Computed values

VNiGa2 (P4/mmm) by HSE06 hybrid DFT => calculated bandgap 0.00 eV
C14H10Cl3NO4 (C2) by r²SCAN+rVV10 => minimum hydrogen–nitrogen bond distance d_min 1.03 angstrom, minimum hydrogen–oxygen bond distance d_min 1.06 angstrom, minimum carbon–hydrogen bond distance d_min 1.08 angstrom, minimum carbon–oxygen bond distance d_min 1.23 angstrom, shortest C–C bond length 1.38 angstrom, minimum carbon–chlorine bond distance d_min 1.72 angstrom
Mg3Cr2Al18 (Fd-3m) by r2SCAN meta-GGA => magnetic moment 0.13 μB/atom
Ba12FeSi3S20 (Pm) by r²SCAN+rVV10 => root-mean-square displacement of silicon atoms along a at 298 K 0.089 angstrom, rms displacement of Si along the b axis at 298 K 0.085 angstrom, rms vibrational amplitude of silicon in the c direction at 298 K 0.092 angstrom, root-mean-square displacement of sulfur atoms along a at 298 K 0.114 angstrom, rms displacement of S along the b axis at 298 K 0.109 angstrom, rms vibrational amplitude of sulfur in the c direction at 298 K 0.112 angstrom
Zr3PdO (Cmcm) by r2SCAN meta-GGA => formation enthalpy -1.48 eV per atom
Al2GeO5 (Cmcm), mobile electrons by r²SCAN+SOC => Seebeck coefficient (1e+18 cm⁻³ doping, 900 K) -540 μV/K, Seebeck coefficient (1e+19 cm⁻³ doping, 900 K) -344 μV/K, Seebeck coefficient (1e+20 cm⁻³ doping, 900 K) -163 μV/K
Sn6STe5 (P-3m1), at 3 GPa by PET-OMat-S (machine-learned potential) => lowest q = 0 optical phonon frequency ν_opt (minus sign if imaginary) 32.57 1/cm
ThHTeI (R3m) by r²SCAN+rVV10 => rms vibrational amplitude of thorium in the c direction at 298 K 0.109 angstrom, Th RMS displacement ⊥ c at 298 K 0.077 angstrom, rms vibrational amplitude of hydrogen in the c direction at 298 K 0.179 angstrom, H RMS displacement ⊥ c at 298 K 0.147 angstrom, rms vibrational amplitude of tellurium in the c direction at 298 K 0.102 angstrom, Te RMS displacement ⊥ c at 298 K 0.100 angstrom